Calculated properties

r²SCAN gives Ti2Nb4C3Sb3 (C2/c) an average atomic basin volume of titanium from Bader analysis of 9.6 Å³, an average atomic basin volume of niobium from Bader analysis of 13.5 Å³, an average atomic basin volume of carbon from Bader analysis of 12.8 Å³ and an average atomic basin volume of antimony from Bader analysis of 25.4 Å³.
r²SCAN predicts that BiZr2O2 (I4/mmm) has an average atomic basin volume of bismuth from Bader analysis of 32.3 Å³, an average atomic basin volume of zirconium from Bader analysis of 13.2 Å³ and an average atomic basin volume of oxygen from Bader analysis of 11.3 Å³.